DFT results

r2SCAN predicts that LaIn2 (Imma) (no spin) has a density of 7.17 g/cc, a cohesive energy per atom of 3.58 eV atom⁻¹ and a DOS at EF of 0.813 per eV per atom.